Computed values

Compound & Symmetry & System & Method & Ir Mössbauer shift δ (w.r.t. Ir metal) [mm/s] \\
\hline
Zr$_{6}$IrZn & R$\bar{3}$, No. 148 & 193Ir Mössbauer spectroscopy & r²SCAN & 1.70 \\
Ir(SO$_{4}$)$_{2}$ & C2/m, No. 12 & 193Ir Mössbauer spectroscopy & r²SCAN+rVV10 & -1.40 \\
Ti$_{3}$IrGa$_{2}$ & C2/c, No. 15 & 193Ir Mössbauer spectroscopy & r²SCAN & 1.19 \\